Calculated properties

We ran r2SCAN+rVV10 with HSE06 band edges on Cr on Ge's site in Ag2CdGeTe3Se [Cm] (remark: further charges may be stable) and found that its unpaired electron count at charge 0 is 2 and its unpaired electron count at charge -1 is 3.
When a H interstitial defect in CdCu₂GeSe₂Te₂ [Fmm2, #42] is calculated with HSE06, the donor level (0/+) above Ev is 0.59 eV and the donor level (0/+) below Ec is 0.02 eV.
We ran r2SCAN shifted to the HSE06 gap on NTa [I4₁md, #109] and found that its calculated offset of the absorption onset above the band gap is 0.42 eV, its photon energy at which the direct absorption coefficient reaches 10 μm⁻¹ is 1.75 eV, its optical absorption coefficient for vertical transitions at a wavelength of 589 nm is 19 per μm and its maximum theoretical PV efficiency for a 0.5-micrometer-thick absorber (direct absorption only) is 20.3 %.
We ran r²SCAN on Na3GaSn3S8 [R-3m] and found that its calculated electronic band gap is 0.00 eV.